| crystal | space group | system | method | remark | result |
|---|---|---|---|---|---|
| GaTeCl | Pnnm | interstitial Cl, in the growth that favours it most | r2SCAN+rVV10 with HSE06 band edges | - | formation energy with Fermi level at valence band top (charge +1) 0.66 eV; formation energy with Fermi level at valence band top (charge -1) 3.01 eV |
| C18H4F4N4Te4 | P-1 | - | r2SCAN+D3(BJ) | - | volume 14 Å³ per atom |
| Lu3Mg2MnS8 | R-3m | - | r2SCAN | - | plasma frequency 0.92 eV; rms Fermi velocity 1.87 ×10⁵ m/s; resistivity times mean free path 120 ×10⁻¹⁶ Ω m²; lowest plasma frequency 0.84 eV; highest plasma frequency 1.05 eV; resistivity times mean free path along best axis 93.1 ×10⁻¹⁶ Ω m² |
| MnGa2 | P4/mmm | - | r2SCAN, harmonic | - | top of the phonon spectrum by r2SCAN 322 cm⁻¹; lowest phonon among the waves that double the cell (negative if imaginary) by r2SCAN 58 cm⁻¹; ratio of the lowest phonon gap's upper edge to its lower (1 if there is no gap) by r2SCAN 1; harmonic heat capacity per volume at 298 K by r2SCAN 2.371 MJ/(m³·K) |
| Rb2PdTe3O12 | R-3m | - | r2SCAN + SOC | - | r2SCAN gap with the coupling 1.63 eV |
| Cs2PbTa6Cl18 | R-3 | - | r2SCAN | - | mean Bader basin volume (Cs) 37.1 Å³; mean Bader basin volume (Pb) 24.9 Å³; mean Bader basin volume (Ta) 13.8 Å³; mean Bader basin volume (Cl) 28.6 Å³ |
| Ba2S | P4/nmm | neutral Ba vacancy (13-fold site), 24-atom cell, S-rich | r2SCAN+SOC | doubtful: it includes the strain energy of another functional's geometry | formation energy -1.1 eV |
| TlMnAuCl6 | C2 | - | r2SCAN+U+rVV10 | - | mean electron effective mass 2.10 electron masses |
| LaY2AlC | P4/mmm | - | PBEsol | - | density of states within about 0.4 eV of the Fermi level 0.601 states/eV per atom |
| BiMg2O2(PO4) | Pnma | Bi vacancy | HSE06 | - | transition level above valence band (-2/-3) 2.54 eV; transition level below conduction band (-2/-3) 2.54 eV |
| MoGaAl | P-1 | - | r2SCAN | - | reflectance (450 nm) 47 %; reflectance (550 nm) 51 %; reflectance (633 nm) 51 %; reflectance (650 nm) 51 % |
| SnBrI3 | P21 | under 3 GPa pressure | r2SCAN+D3(BJ) | doubtful | lowest optical phonon at the zone centre (negative if imaginary) 17.74 cm⁻¹ |